DFT results

CsRb2TcO4 (space group I-42m) by TPSSh (remark: doubtful: it includes the strain energy of another functional's geometry) → mixing energy relative to Cs3TcO4 and Rb3TcO4 in the I-42m structure -6.444 meV per atom